{"formula": "Rh2O3(010) (Pbcn)/Te(10-10) (P3_121) stack", "xc": "r2SCAN+rVV10 with HSE06 band edges", "barrier height for holes going from Rh2O3 to Te [eV]": -1.20, "barrier height for electrons going from Te to Rh2O3 [eV]": 0.953}
{"formula": "Ta4S", "sg": "P4/nmm, No. 129", "xc": "r2SCAN+rVV10", "calculated bandgap [eV]": 0.00}
{"formula": "Pb3CdSe4", "sg": "I4/mmm, No. 139", "xc": "HSE06", "formation enthalpy [eV/atom]": -0.59}
{"formula": "BaGa2As2", "sg": "R-3m, No. 166", "xc": "r2SCAN", "minimum optical phonon frequency ω_min at the Γ point (imaginary modes negative) [cm⁻¹]": 73.21}